First-principles data

With DFT (r2SCAN), we obtain for Hf6CoPt2 (space group Amm2, #38) a volume-specific absorption cross-section σ_abs/V of a small sphere in H₂O (400–700 nm) of 15 μm²/μm³ and a volume-specific absorption cross-section σ_abs/V of a small sphere in H₂O (700–1350 nm) of 5.0 μm²/μm³. With DFT (r2SCAN), we obtain for Fe5Rh4Ir (space group P4/mmm, #123) a volume-specific absorption cross-section σ_abs/V of a small sphere in H₂O (400–700 nm) of 9.5 μm²/μm³ and a volume-specific absorption cross-section σ_abs/V of a small sphere in H₂O (700–1350 nm) of 4.9 μm²/μm³. Calculations on KPtGe2 (space group Cmcm, #63) with DFT (r2SCAN) yield a volume-specific absorption cross-section σ_abs/V of a small sphere in H₂O (400–700 nm) of 23 μm²/μm³ and a volume-specific absorption cross-section σ_abs/V of a small sphere in H₂O (700–1350 nm) of 7.4 μm²/μm³. With DFT (r2SCAN), we obtain for YHf4Ir5 (space group P4/mmm, #123) a volume-specific absorption cross-section σ_abs/V of a small sphere in H₂O (400–700 nm) of 17 μm²/μm³ and a volume-specific absorption cross-section σ_abs/V of a small sphere in H₂O (700–1350 nm) of 6.5 μm²/μm³. Calculations on Sr2PdRhN2 (space group Pmmm) with DFT (r2SCAN) yield a volume-specific absorption cross-section σ_abs/V of a small sphere in H₂O (400–700 nm) of 27 μm²/μm³ and a volume-specific absorption cross-section σ_abs/V of a small sphere in H₂O (700–1350 nm) of 8.4 μm²/μm³. Calculations on Er3Ag3Ga8 (space group Immm) with DFT (r2SCAN) yield a volume-specific absorption cross-section σ_abs/V of a small sphere in H₂O (400–700 nm) of 10 μm²/μm³ and a volume-specific absorption cross-section σ_abs/V of a small sphere in H₂O (700–1350 nm) of 3.6 μm²/μm³. Calculations on CaMg3Au2 (space group Pmc21) with DFT (r2SCAN) yield a volume-specific absorption cross-section σ_abs/V of a small sphere in H₂O (400–700 nm) of 18 μm²/μm³ and a volume-specific absorption cross-section σ_abs/V of a small sphere in H₂O (700–1350 nm) of 3.6 μm²/μm³. Calculations on La5Al2Sn5 (space group C2/m) with DFT (r2SCAN) yield a volume-specific absorption cross-section σ_abs/V of a small sphere in H₂O (400–700 nm) of 16 μm²/μm³ and a volume-specific absorption cross-section σ_abs/V of a small sphere in H₂O (700–1350 nm) of 5.3 μm²/μm³. With DFT (r2SCAN), we obtain for LaThN2 (space group R-3m, #166) a volume-specific absorption cross-section σ_abs/V of a small sphere in H₂O (400–700 nm) of 9.7 μm²/μm³ and a volume-specific absorption cross-section σ_abs/V of a small sphere in H₂O (700–1350 nm) of 34 μm²/μm³. With DFT (r2SCAN), we obtain for Ca2RhZn (space group P2_1/m, #11) a volume-specific absorption cross-section σ_abs/V of a small sphere in H₂O (400–700 nm) of 22 μm²/μm³ and a volume-specific absorption cross-section σ_abs/V of a small sphere in H₂O (700–1350 nm) of 6.7 μm²/μm³. With DFT (r2SCAN), we obtain for YMg3Pt2 (space group C2/m, #12) a volume-specific absorption cross-section σ_abs/V of a small sphere in H₂O (400–700 nm) of 25 μm²/μm³ and a volume-specific absorption cross-section σ_abs/V of a small sphere in H₂O (700–1350 nm) of 4.4 μm²/μm³. With DFT (r2SCAN), we obtain for PtB (space group R-3m, #166) a volume-specific absorption cross-section σ_abs/V of a small sphere in H₂O (400–700 nm) of 15 μm²/μm³ and a volume-specific absorption cross-section σ_abs/V of a small sphere in H₂O (700–1350 nm) of 6.5 μm²/μm³. Calculations on Mg14ZnAl (space group P4/mmm) with DFT (r2SCAN) yield a volume-specific absorption cross-section σ_abs/V of a small sphere in H₂O (400–700 nm) of 4.6 μm²/μm³ and a volume-specific absorption cross-section σ_abs/V of a small sphere in H₂O (700–1350 nm) of 1.1 μm²/μm³. Calculations on Sr2Au4Ga3Sn (space group P-4m2, #115) with DFT (r2SCAN) yield a volume-specific absorption cross-section σ_abs/V of a small sphere in H₂O (400–700 nm) of 25 μm²/μm³ and a volume-specific absorption cross-section σ_abs/V of a small sphere in H₂O (700–1350 nm) of 4.3 μm²/μm³. Calculations on ScZrNiRu (space group F-43m, #216) with DFT (r2SCAN) yield a volume-specific absorption cross-section σ_abs/V of a small sphere in H₂O (400–700 nm) of 14 μm²/μm³ and a volume-specific absorption cross-section σ_abs/V of a small sphere in H₂O (700–1350 nm) of 6.6 μm²/μm³. Calculations on Pd14AgSn (space group P4/mmm, #123) with DFT (r2SCAN) yield a volume-specific absorption cross-section σ_abs/V of a small sphere in H₂O (400–700 nm) of 18 μm²/μm³ and a volume-specific absorption cross-section σ_abs/V of a small sphere in H₂O (700–1350 nm) of 3.6 μm²/μm³. With DFT (r2SCAN), we obtain for Y4Ni2InGe4 (space group C2/m, #12) a volume-specific absorption cross-section σ_abs/V of a small sphere in H₂O (400–700 nm) of 14 μm²/μm³ and a volume-specific absorption cross-section σ_abs/V of a small sphere in H₂O (700–1350 nm) of 4.9 μm²/μm³. With DFT (r2SCAN), we obtain for Sc3MgAl12 (space group P4/mmm) a volume-specific absorption cross-section σ_abs/V of a small sphere in H₂O (400–700 nm) of 8.7 μm²/μm³ and a volume-specific absorption cross-section σ_abs/V of a small sphere in H₂O (700–1350 nm) of 4.0 μm²/μm³. With DFT (r2SCAN), we obtain for Sc2MgZr2 (space group P-3m1, #164) a volume-specific absorption cross-section σ_abs/V of a small sphere in H₂O (400–700 nm) of 16 μm²/μm³ and a volume-specific absorption cross-section σ_abs/V of a small sphere in H₂O (700–1350 nm) of 4.9 μm²/μm³. With DFT (r2SCAN), we obtain for Ni2PtZn (space group I-4m2) a volume-specific absorption cross-section σ_abs/V of a small sphere in H₂O (400–700 nm) of 16 μm²/μm³ and a volume-specific absorption cross-section σ_abs/V of a small sphere in H₂O (700–1350 nm) of 4.1 μm²/μm³. With DFT (r2SCAN), we obtain for AgGa3Al4 (space group Imm2) a volume-specific absorption cross-section σ_abs/V of a small sphere in H₂O (400–700 nm) of 3.8 μm²/μm³ and a volume-specific absorption cross-section σ_abs/V of a small sphere in H₂O (700–1350 nm) of 1.0 μm²/μm³. Calculations on RbPbBi (space group Imm2, #44) with r²SCAN+rVV10 yield a volume-specific absorption cross-section σ_abs/V of a small sphere in H₂O (400–700 nm) of 34 μm²/μm³ and a volume-specific absorption cross-section σ_abs/V of a small sphere in H₂O (700–1350 nm) of 3.3 μm²/μm³. Calculations on Cu2Au (space group Pnma, #62) with DFT (r2SCAN) yield a volume-specific absorption cross-section σ_abs/V of a small sphere in H₂O (400–700 nm) of 28 μm²/μm³ and a volume-specific absorption cross-section σ_abs/V of a small sphere in H₂O (700–1350 nm) of 2.0 μm²/μm³. With DFT (r2SCAN), we obtain for CoIrSe6 (space group P-1, #2) a volume-specific absorption cross-section σ_abs/V of a small sphere in H₂O (400–700 nm) of 9.9 μm²/μm³ and a volume-specific absorption cross-section σ_abs/V of a small sphere in H₂O (700–1350 nm) of 2.8 μm²/μm³.